Within the RPA on a reaction (on r2SCAN's orbitals), Zr5Ir3 (P63/mcm) is found to have an energy released by reactive uptake of H2 in the random-phase approximation of 1.44 eV per molecule.